Simulation summary

We ran r²SCAN on NbZn7 (Fm-3m) and found that its incompressibility is 107 GPa.
We ran GGA-PBEsol on CsAuS (Cmcm) and found that its incompressibility is 14 GPa.
When Cu3Ga2IrO6 (P6_3/mcm) is calculated with r²SCAN, the incompressibility is 176 GPa.
When Rh2VSn (I4/mmm) is calculated with r²SCAN, the incompressibility is 192 GPa.